1. NaHgAuS2 [Pccm, no. 49]: r2SCAN+rVV10 mean electron effective mass 0.48 m_e
2. TaVW4 [P4/mmm, no. 123], (110) surface, 8.9-Å-thick slab: r2SCAN+SOC (remark: doubtful: it includes the strain energy of another functional's geometry) surface energy 3.3 J/m2